Simulation summary

Calculations on Cs2CdTiSe4 [C2/c] with DFT-r2SCAN yield a unit cell volume of 2256 Å³, a number of formula units Z of 8 and a volume per atom of 35.25 Å³.
Calculations on RuAg [P4/mmm] with PW91 yield a unit-cell volume of 31.42 Å³, a number of formula units Z of 1 and a volume per atom of 15.71 Å³.
With HSE12s, we obtain for GeSi5C2 [R3m] a volume of the unit cell (hexagonal axes) of 357.6 Å³ and a number of formula units Z of 3.
With PBE+U, we obtain for Li4Fe2O5 [C2/c] a cell volume of 614.7 Å³ and a number of atoms in the cell of 44.
With SevenNet-l3i5 (machine-learned potential), we obtain for Cu2ZnSnSe4 [I-42m] a unit-cell volume (16 atoms) of 382.4 Å³.
With r2SCAN+rVV10, we obtain for Li8SnO6 [R-3] a unit cell volume (hexagonal axes) of 387.4 Å³ and a number of atoms in the cell of 45.
Calculations on SnB2O3F2 [Cm] with rev-vdW-DF2 yield a unit cell volume (Z = 2) of 166.8 Å³ and a volume per atom of 10.42 Å³.
Calculations on platinum(IV) selenide (PtSe2) [R-3m] with r2SCAN+D4 yield a unit-cell volume (hexagonal axes) of 205.5 Å³ and a number of formula units Z of 3.
With DFT-PBEsol, we obtain for Sb2AlP3 [Cm] a volume of the conventional unit cell (12 atoms) of 237.7 Å³.
Calculations on Ag2HgSiSeTe3 [Cm] with r2SCAN+D3(BJ) yield a cell volume (Z = 2) of 469.2 Å³.
With r2SCAN+rVV10, we obtain for GeS [Cmcm] a cell volume V of 191.6 Å³, a number of atoms in the cell of 8 and a volume per atom of 23.95 Å³.
With DFT-PBEsol, we obtain for CaNbGe [I4/mmm] a unit-cell volume (Z = 4) of 255.1 Å³.
Calculations on Sb2Ga3BP6 [Pmm2] with vdW-DF2 yield a conventional cell volume (Z = 1) of 277.4 Å³.
With DFT-PBEsol, we obtain for Ga2AlP2Sb [P3m1] a volume of the conventional unit cell of 138.4 Å³ and a number of formula units Z of 1.
With MACE-MPA-0 (machine-learned potential), we obtain for Y4O3 [Fmmm] a cell volume V of 461.5 Å³, a number of formula units Z of 4 and a volume per atom of 16.48 Å³.
Calculations on RbKNaTaSe4 [I-4] with DFT-PBEsol yield a volume of the conventional unit cell of 535.5 Å³, a number of formula units Z of 2 and a volume per atom of 33.47 Å³.
Calculations on Sr2HfS4 [I4/mmm] with DFT (LDA) yield a unit cell volume of 342.1 Å³, a number of atoms in the cell of 14 and a volume per atom of 24.44 Å³.
With PBE+D3(BJ), we obtain for tetragonal cuprous iodide a unit cell volume (4 atoms) of 101.7 Å³ and a volume per atom of 25.43 Å³.
With HSE06+D3(BJ), we obtain for ZrPtS3Te [P3m1] a volume of the conventional unit cell of 127.8 Å³ and a number of atoms in the cell of 6.
With vdW-DF-C09, we obtain for HgSb2S4 [C2/m] a unit cell volume of 669.4 Å³, a number of atoms in the cell of 28 and a volume per atom of 23.91 Å³.
With DFT-HSE06, we obtain for Ti4O [Pm-3m] a cell volume V of 70.48 Å³ and a number of atoms in the cell of 5.
Calculations on ZnWO4 [P2/c] with DFT (LDA) yield a cell volume (12 atoms) of 126.9 Å³.
Calculations on ordered W0.5Mo0.5S2 [P-6m2] with r2SCAN+D3(BJ) yield a volume of the unit cell (6 atoms) of 107.5 Å³ and a volume per atom of 17.91 Å³.
Calculations on CdInSbTe [R3m] with DFT (LDA) yield a unit cell volume (hexagonal axes, 12 atoms) of 404.4 Å³.
With SevenNet-l3i5 (machine-learned potential), we obtain for MnCo4Ni3 [P-4m2] a unit cell volume (8 atoms) of 88.76 Å³ and a volume per atom of 11.09 Å³.
With MACE-MPA-0 (machine-learned potential), we obtain for LaZnAl [C2/m] a cell volume of 281.9 Å³ and a number of atoms in the cell of 12.
With DFT-r2SCAN, we obtain for LiCu2PS4 [I-42m] a conventional cell volume (16 atoms) of 285.4 Å³.
With r2SCAN+rVV10, we obtain for Zn(NO3)2·2H2O [P21/c] a volume of the unit cell of 276.9 Å³ and a number of formula units Z of 2.
Calculations on La10Ga5Br4 [I4/mcm] with r2SCAN+rVV10 yield a unit cell volume (Z = 4) of 2169 Å³ and a volume per atom of 28.54 Å³.
Calculations on Au5In [C2/m] with DFT-r2SCAN yield a cell volume V of 217.1 Å³ and a number of formula units Z of 2.
Calculations on Ga2NAs [P3m1] with DFT-PBE yield a volume of the conventional unit cell (4 atoms) of 69.45 Å³.
With DFT (LDA), we obtain for Zr4AlInN2 [P-6m2] a cell volume of 129.5 Å³ and a number of formula units Z of 1.